Q: What does r2SCAN+rVV10 give for MnSc2O4(OH) (P1)?
A: The net magnetic moment per magnetic atom with unconstrained spin directions is 0.00 Bohr magnetons.